Computed values

C₈H₁₂N₂S₂Zn₂ (Cmc2₁) by r2SCAN+SOC → valence-band spin-splitting energy 10 meV, valence-band spin-splitting constant 0.19 eV Å, spin splitting Δ_CB 0.00 meV
LiAuGa2S4 (I-4) by r2SCAN+SOC → valence-band spin-splitting energy 73 meV, spin splitting Δ_CB 0.00 meV, spin-splitting coefficient α_CB 0.13 eV Å
Cs₂AgBaBr₅ (Cmc2₁) by r2SCAN+SOC → valence-band spin-splitting energy 3 meV, valence-band spin-splitting constant 0.09 eV Å, spin splitting Δ_CB 0.00 meV
Cs₄ZnSb₂ (R-3m) by r2SCAN+SOC → valence-band spin-splitting energy 0.00 meV, valence-band spin-splitting constant 0.00 eV Å, spin splitting Δ_CB 0.00 meV, spin-splitting coefficient α_CB 0.00 eV Å
PdS6Br2 (P-1) by r2SCAN+SOC → valence-band spin-splitting energy 0.00 meV, valence-band spin-splitting constant 0.00 eV Å, spin splitting Δ_CB 0.00 meV, spin-splitting coefficient α_CB 0.00 eV Å
La2Zr2O5Se2 (I4/mmm) by r2SCAN+SOC → valence-band spin-splitting energy 0.00 meV, valence-band spin-splitting constant 0.00 eV Å, spin splitting Δ_CB 0.00 meV, spin-splitting coefficient α_CB 0.00 eV Å
BaCaCdP₂ (Cmc2₁) by r2SCAN+SOC → valence-band spin-splitting energy 20 meV, valence-band spin-splitting constant 0.56 eV Å, spin splitting Δ_CB 0.00 meV
Y₄Zr₃O₁₂ (P-1) by r2SCAN+SOC → valence-band spin-splitting energy 0.00 meV, valence-band spin-splitting constant 0.00 eV Å, spin splitting Δ_CB 0.00 meV, spin-splitting coefficient α_CB 0.00 eV Å
C₁₂H₁₈IN (P2₁) by r2SCAN+SOC → valence-band spin-splitting energy 22 meV, valence-band spin-splitting constant 0.08 eV Å, spin splitting Δ_CB 0.00 meV
Cu₂SiSe₃ (Cmc2₁) by r2SCAN+SOC → valence-band spin-splitting energy 6 meV, spin splitting Δ_CB 0.00 meV, spin-splitting coefficient α_CB 0.09 eV Å
Cs₂ThIBr₅ (I4mm) by r2SCAN+SOC → valence-band spin-splitting energy 0.00 meV, spin splitting Δ_CB 2 meV
PbHgIn₂I₄ (C2/m) by r2SCAN+SOC → valence-band spin-splitting energy 0.00 meV, valence-band spin-splitting constant 0.00 eV Å, spin splitting Δ_CB 0.00 meV, spin-splitting coefficient α_CB 0.00 eV Å